First-principles data

Within SevenNet-l3i5 (machine-learned potential), Ba2CuZnO4 (space group #123) is found to have a modulus of rigidity (Hill average) of 27.90 GPa, an E_Hill of 72.18 GPa, an elastic tensor component C11 of 117.2 GPa, an elastic tensor component C12 of 43.06 GPa, an elastic tensor component C13 of 27.73 GPa and an elastic tensor component C33 of 98.08 GPa. Ga2SeTeS (space group #9) was studied in PET-OMat-S (machine-learned potential), where its modulus of rigidity (Hill average) equals 18.82 GPa, its E_Hill equals 45.30 GPa, its highest Γ-point phonon frequency of the simulation cell equals 286.4 cm⁻¹, its mixing enthalpy with respect to Imm2 Ga2SeTe2 and Imm2 Ga2SeS2 equals 18.07 meV/atom, its Poisson's ratio (Hill) equals 0.203 and its isotropic aggregate VP equals 3.319 km s⁻¹.